Simulation summary

At the r²SCAN level, Fe$_{2}$CaF$_{8}$ in I422, No. 97 shows a total magnetic moment of 0.00 μB/formula unit. At the r²SCAN+rVV10 level, Zn$_{2}$SeCl$_{2}$ in P$\bar{4}$m2, No. 115 shows a total magnetic moment per formula unit of 0.00 μB.